DFT results

[r2SCAN+U] Dy4HfMo3O14 (R-3, #148) (remark: 4f moments left out; the magnetic order is undecided): magnetic moment per formula unit = 6.00 μB
[DFT (r2SCAN)] NdBN (Cmcm) (remark: 4f moments left out): total spin moment = 0.00 μB/formula unit
[r2SCAN+rVV10] AgIn3Sb2Te2 (Cmm2): magnetic moment = 0.00 μB per formula unit
[DFT (r2SCAN)] CsPt8Si8 (C2/m): total magnetic moment = 0.00 μB per formula unit
[rev-vdW-DF2] TaI2F7 (C2/c, #15): net magnetic moment = 0.00 μB/formula unit
[DFT (r2SCAN)] Y3WB7 (Cmcm, #63): magnetic moment per formula unit = 0.00 μB
[WC] L21 MnCu2Sb (remark: another spin order may be lower): total magnetic moment = 3.87 μB per formula unit
[DFT (r2SCAN)] Pa3SbN4 (R-3m, #166): total magnetic moment per formula unit = 0.00 μB
[r2SCAN+rVV10] EuGaCl3 (Cmcm, #63) (remark: the magnetic order is undecided): total spin moment per formula unit = 7.0 μB
[r2SCAN+rVV10] PtZn3Al (P2_13, #198): total spin moment per formula unit = 0.00 μB
[r2SCAN+rVV10] Ti2O3F2 (Pbam, #55): net moment = 0.00 μB/formula unit
[DFT (PBE)] YPt2Al2 (I4/mmm): total spin moment per formula unit = 0.00 μB
[r2SCAN+rVV10] Y3AsTe2Cl2 (Cmmm, #65): total magnetic moment = 0.00 μB per formula unit
[PBE+U] MnZr3O4F6 (Fm-3m, #225): magnetic moment per formula unit = 0.00 μB
[HISS] Rb2MnHgCl6 (Fm-3m, #225) (remark: not the ground state): net magnetic moment = 5.0 μB per formula unit
[WC] RuPtMn2 (F-43m) (remark: not the ground state; doubtful): total magnetic moment = 4.87 μB per formula unit